DFT results

S-doped Cu Σ5(210) grain boundary | VASP (PBEsol) | work of separation per unit area 2.29 J m⁻² | E$_{seg}$ -1.26 eV per solute | E$_{seg}$ of the least bound solute -1.26 eV | GB excess volume 0.744 Å
Ni Σ5(310) with Hf | VASP (PBEsol) | work of separation per unit area 5.09 J m⁻² | E$_{seg}$ -1.79 eV per solute | embrittling potency ΔE$_{emb}$ -1.05 eV per solute | E$_{seg}$ of the least bound solute -1.79 eV
Sc3Si5 on Si, 1/3 Al in plane 1, doped to 3 × 10²⁰ cm⁻³ | Our DFT code (LDA) | work of separation per unit area 2.92 J m⁻² | energy depth of E$_F$ within the slab's own electronic bands 0.00 eV | log₁₀(n-type contact resistivity ρ$_c$) -9.21 Ω cm² | log₁₀ ρ$_c$ (p-type) -8.90 Ω cm²
type-A NiSi$_2$/Si interface with Co first and a doping concentration of 3 × 10²⁰ cm⁻³ | Our DFT code (PBE) | work of separation per unit area 2.35 J m⁻² | energy depth of E$_F$ within the slab's own electronic bands 0.00 eV | log₁₀ ρ$_c$ (p-type) -8.69 Ω cm²
MoC/HfO$_2$ (2.9 nm)/SiO$_2$ (0.4 nm) with 1 Al in the cap plane and 2 Pt in the contact plane | PBEsol rigid separation | work of separation per unit area 3.27 J m⁻²